CoTi2O4 [No. 12] by r²SCAN+U => magnetic moment 1.00 μB per formula unit